First-principles data

crystal  space group  system  functional  result
YCrO3(100) deposited on cubic CdSe(110)  -  -  r2SCAN+rVV10  work of separation 0.60 J m-2; minimum distance across the interface d_min 2.20 angstrom; dipole-induced potential shift at the interface -0.55 eV
SrHfB2O6  R-3  positive charge carriers (holes)  HSE06 + SOC  maximum power factor divided by relaxation time at room temperature 17 ×10¹⁰ W/(m K² s); maximum power factor divided by relaxation time at 600 K 26 ×10¹⁰ W/(m K² s); maximum power factor divided by relaxation time at 900 K 25 ×10¹⁰ W/(m K² s)
YSc3(BO3)4  P-1  electrons  r2SCAN + SOC  maximum power factor divided by relaxation time at room temperature 11 ×10¹⁰ W/(m K² s); maximum power factor divided by relaxation time at 600 K 22 ×10¹⁰ W/(m K² s); maximum power factor divided by relaxation time at 900 K 26 ×10¹⁰ W/(m K² s)
double perovskite La2MgGeO6  -  at 20 GPa  WC  calculated direct gap Eg,dir 4.415 eV
Na2TeI6  P-31m  -  r2SCAN+rVV10  elastic shear modulus 8 GPa; modulus of elasticity 20 GPa
C8H12Br4  P21/c  -  r2SCAN+rVV10  effective mass of conduction electrons along a direction inclined 14° to the reciprocal lattice vector a* 1.4 m0; electron effective mass me* at 14° from c 2.3 m0; electron effective mass along b 4.4 m0
Ge2InSbSe5  R3m  -  optB86b-vdW  calculated energy gap 0.00 eV
intermetallic La3Rh2ZnGa2  Cm  -  HSE06  average DOS within approximately ±0.4 eV of the Fermi level 0.605 states/eV per atom
RuZrRhScTe2  R3m  -  r2SCAN  density 7.96 g/cm³; E_hull (compound itself excluded from the hull) 8 meV per atom; crystal binding energy relative to isolated atoms 5.34 eV/atom
Cu2HfSeS2  C2/m  -  HSE06  calculated min. direct gap 1.80 eV; calculated Eg (with SOC) 1.48 eV; calculated direct gap Eg,dir with spin-orbit coupling included 1.76 eV
CsGd2Cu3S5  Cmcm  -  r2SCAN  calculated energy gap 1.74 eV
intermetallic Zr2CoRu  P4/mmm  -  r2SCAN  imaginary dielectric function ε2 (interband only) at 3 eV 19; imaginary dielectric function ε2 (interband only) at 5 eV 14